Calculated properties

Within DFT (r2SCAN), MgPd4Cu3 (P4/mmm) is found to have a volume-specific absorption cross-section σ_abs/V of a small sphere in H₂O (400–700 nm) of 20 μm²/μm³ and a volume-specific absorption cross-section σ_abs/V of a small sphere in H₂O (700–1350 nm) of 4.8 μm²/μm³.

Within DFT (r2SCAN), Ca2MgAu4Zn3 (P-4m2) is found to have a volume-specific absorption cross-section σ_abs/V of a small sphere in H₂O (400–700 nm) of 25 μm²/μm³ and a volume-specific absorption cross-section σ_abs/V of a small sphere in H₂O (700–1350 nm) of 2.5 μm²/μm³.

Within DFT (r2SCAN), La3Pt7Si4 (C2/m) is found to have a volume-specific absorption cross-section σ_abs/V of a small sphere in H₂O (400–700 nm) of 13 μm²/μm³ and a volume-specific absorption cross-section σ_abs/V of a small sphere in H₂O (700–1350 nm) of 5.9 μm²/μm³.

Within DFT (r2SCAN), Y2Ta2C3 (C2/m) is found to have a volume-specific absorption cross-section σ_abs/V of a small sphere in H₂O (400–700 nm) of 18 μm²/μm³ and a volume-specific absorption cross-section σ_abs/V of a small sphere in H₂O (700–1350 nm) of 6.3 μm²/μm³.

Within DFT (r2SCAN), Ti2Pd9Au (P4/mmm) is found to have a volume-specific absorption cross-section σ_abs/V of a small sphere in H₂O (400–700 nm) of 9.3 μm²/μm³ and a volume-specific absorption cross-section σ_abs/V of a small sphere in H₂O (700–1350 nm) of 2.7 μm²/μm³.

Within DFT (r2SCAN), La2AgAl2 (C2/m) is found to have a volume-specific absorption cross-section σ_abs/V of a small sphere in H₂O (400–700 nm) of 15 μm²/μm³ and a volume-specific absorption cross-section σ_abs/V of a small sphere in H₂O (700–1350 nm) of 4.1 μm²/μm³.

RhIr2 (Immm) was studied in DFT (r2SCAN), where its volume-specific absorption cross-section σ_abs/V of a small sphere in H₂O (400–700 nm) equals 6.5 μm²/μm³ and its volume-specific absorption cross-section σ_abs/V of a small sphere in H₂O (700–1350 nm) equals 1.7 μm²/μm³.

CuAuSi2 (P2/m) was studied in DFT (r2SCAN), where its volume-specific absorption cross-section σ_abs/V of a small sphere in H₂O (400–700 nm) equals 12 μm²/μm³ and its volume-specific absorption cross-section σ_abs/V of a small sphere in H₂O (700–1350 nm) equals 6.6 μm²/μm³.

Within DFT (r2SCAN), ZrTiCu (P4/mmm) is found to have a volume-specific absorption cross-section σ_abs/V of a small sphere in H₂O (400–700 nm) of 15 μm²/μm³ and a volume-specific absorption cross-section σ_abs/V of a small sphere in H₂O (700–1350 nm) of 3.8 μm²/μm³.

Within DFT (r2SCAN), LaAg4Au (F-43m) is found to have a volume-specific absorption cross-section σ_abs/V of a small sphere in H₂O (400–700 nm) of 22 μm²/μm³ and a volume-specific absorption cross-section σ_abs/V of a small sphere in H₂O (700–1350 nm) of 7.6 μm²/μm³.

Within DFT (r2SCAN), Sc6BiP2S3 (C2/m) is found to have a volume-specific absorption cross-section σ_abs/V of a small sphere in H₂O (400–700 nm) of 15 μm²/μm³ and a volume-specific absorption cross-section σ_abs/V of a small sphere in H₂O (700–1350 nm) of 14 μm²/μm³.

Zr3Ni3Ga8 (C2/m) was studied in DFT (r2SCAN), where its volume-specific absorption cross-section σ_abs/V of a small sphere in H₂O (400–700 nm) equals 11 μm²/μm³ and its volume-specific absorption cross-section σ_abs/V of a small sphere in H₂O (700–1350 nm) equals 4.5 μm²/μm³.

Within DFT (r2SCAN), PdPt6Ag (Amm2) is found to have a volume-specific absorption cross-section σ_abs/V of a small sphere in H₂O (400–700 nm) of 15 μm²/μm³ and a volume-specific absorption cross-section σ_abs/V of a small sphere in H₂O (700–1350 nm) of 2.4 μm²/μm³.

Within DFT (r2SCAN), Heusler Ni2NbSn is found to have a volume-specific absorption cross-section σ_abs/V of a small sphere in H₂O (400–700 nm) of 7.3 μm²/μm³ and a volume-specific absorption cross-section σ_abs/V of a small sphere in H₂O (700–1350 nm) of 6.4 μm²/μm³.

ScCuGe (P63mc) was studied in DFT (r2SCAN), where its volume-specific absorption cross-section σ_abs/V of a small sphere in H₂O (400–700 nm) equals 12 μm²/μm³ and its volume-specific absorption cross-section σ_abs/V of a small sphere in H₂O (700–1350 nm) equals 2.5 μm²/μm³.

PrIr3B2 (P6/mmm) was studied in DFT (r2SCAN), where its volume-specific absorption cross-section σ_abs/V of a small sphere in H₂O (400–700 nm) equals 13 μm²/μm³ and its volume-specific absorption cross-section σ_abs/V of a small sphere in H₂O (700–1350 nm) equals 4.7 μm²/μm³.

Within DFT (r2SCAN), Sr2Rh3Si (R-3m) is found to have a volume-specific absorption cross-section σ_abs/V of a small sphere in H₂O (400–700 nm) of 20 μm²/μm³ and a volume-specific absorption cross-section σ_abs/V of a small sphere in H₂O (700–1350 nm) of 5.2 μm²/μm³.

Sr5Al2Sn5 (C2/m) was studied in DFT (r2SCAN), where its volume-specific absorption cross-section σ_abs/V of a small sphere in H₂O (400–700 nm) equals 19 μm²/μm³ and its volume-specific absorption cross-section σ_abs/V of a small sphere in H₂O (700–1350 nm) equals 5.8 μm²/μm³.

Within DFT (r2SCAN), LaPt2Al (Pnma) is found to have a volume-specific absorption cross-section σ_abs/V of a small sphere in H₂O (400–700 nm) of 15 μm²/μm³ and a volume-specific absorption cross-section σ_abs/V of a small sphere in H₂O (700–1350 nm) of 5.5 μm²/μm³.

Cu2Au6Zn (C2/m) was studied in DFT (r2SCAN), where its volume-specific absorption cross-section σ_abs/V of a small sphere in H₂O (400–700 nm) equals 29 μm²/μm³ and its volume-specific absorption cross-section σ_abs/V of a small sphere in H₂O (700–1350 nm) equals 1.3 μm²/μm³.

YMg4Ga2 (Cmmm) was studied in DFT (r2SCAN), where its volume-specific absorption cross-section σ_abs/V of a small sphere in H₂O (400–700 nm) equals 12 μm²/μm³ and its volume-specific absorption cross-section σ_abs/V of a small sphere in H₂O (700–1350 nm) equals 4.8 μm²/μm³.

BaSrRh2In4 (Amm2) was studied in DFT (r2SCAN), where its volume-specific absorption cross-section σ_abs/V of a small sphere in H₂O (400–700 nm) equals 21 μm²/μm³ and its volume-specific absorption cross-section σ_abs/V of a small sphere in H₂O (700–1350 nm) equals 6.3 μm²/μm³.

Within DFT (r2SCAN), Ni2Al2Si (Pmmn) is found to have a volume-specific absorption cross-section σ_abs/V of a small sphere in H₂O (400–700 nm) of 17 μm²/μm³ and a volume-specific absorption cross-section σ_abs/V of a small sphere in H₂O (700–1350 nm) of 8.1 μm²/μm³.

Ta2Au (Fmmm) was studied in DFT (r2SCAN), where its volume-specific absorption cross-section σ_abs/V of a small sphere in H₂O (400–700 nm) equals 14 μm²/μm³ and its volume-specific absorption cross-section σ_abs/V of a small sphere in H₂O (700–1350 nm) equals 4.1 μm²/μm³.